DFT results

Fe2 Mg1 Pd12 Zn1 in I4/mmm by SevenNet-l3i5 (machine-learned potential) => conventional cell volume (32 atoms) 479.3 Å³
Ag2 S3 Te1 in Cc by rev-vdW-DF2 => conventional cell volume 534.5 Å³, number of atoms in the cell 24, volume per atom 22.27 Å³
Al1 As5 Ga4 in Cm by PET-OMat-S (machine-learned potential) => conventional cell volume 475.3 Å³, number of formula units Z 2, volume per atom 23.76 Å³
Ni4 Zr3 in I4/mmm by MACE-MPA-0 (machine-learned potential) => conventional cell volume (Z = 2) 222.1 Å³
Ti2ReBe in Pmma by GGA-PBEsol => conventional cell volume (Z = 2) 110.5 Å³
SrBrI in P4/nmm by DFT-LDA => conventional cell volume (6 atoms) 191.3 Å³
Be3Mg3S5Te in P3m1 by GGA-PBEsol => conventional cell volume (Z = 1) 234.6 Å³
Co1 Cs2 F6 Na1 in R-3m by MACE-MPA-0 (machine-learned potential) => conventional cell volume (hexagonal axes) 1118 Å³, number of atoms in the cell 60
F6 In1 Ni1 Tl2 in Fm-3m by r2SCAN+U => conventional cell volume (Z = 4) 627.6 Å³, volume per atom 15.69 Å³
Ag2 Ga1 Mn1 Se4 in I-4 by r2SCAN+rVV10 => conventional cell volume 393.3 Å³, number of atoms in the cell 16, volume per atom 24.58 Å³
aluminium arsenate (AlAsO4) in P21 by r2SCAN+D4 => conventional cell volume (12 atoms) 189.8 Å³
Cu2 Ge1 Ni1 O4 in P2/m by r2SCAN+U => conventional cell volume (Z = 1) 86.32 Å³